compound & theory & remark & dielectric constant κ (static) \\
\hline
Al21.9Si18O42.7N17.4 glass & r2SCAN & a learned potential made the glass & 7.40 \\